HSE06+D3 predicts that Bi4As2Se3 (P-3m1) has a calculated E_g (direct) of 0.748 eV. HSE06+D3(BJ) predicts that XeBr4 (I4/m) (under 4 GPa) has a calculated E_g (direct) of 1.587 eV. LDA gives Ra2LuBiO6 (C2/m) (on the lattice of Ra2LaBiO6) a calculated E_g (direct) of 0.931 eV. GW (G0W0 from HSE06) predicts that Pb2SrCaSe4 (P2/m) has a calculated E_g (direct) of 2.339 eV. PBEsol gives LaVO4 (C2/c) (using the LaNbO4 cell parameters) a calculated E_g (direct) of 3.020 eV. mBJ predicts that Rb2PdH6 (Fm-3m) (ε_biax = -1% in the (001) plane) has a calculated E_g (direct) of 4.995 eV. rVV10 gives ZrSiC2 (P3m1) (-0.75% biaxial strain in the (0001) plane) a calculated E_g (direct) of 0.302 eV. LDA gives Ca6SnS8 (Fm-3m) a calculated E_g (direct) of 0.957 eV.